r2SCAN run on rhombohedral BTO, biaxially strained by +1.6% in the (0001) plane finished: lowest optical phonon frequency at Γ (imaginary shown as negative) = 153.1 cm^-1
HSE06 run on hexagonal RuVGe [#187], with the lattice vectors of NbRuGe finished: lowest optical phonon frequency at Γ (imaginary shown as negative) = 69.07 cm^-1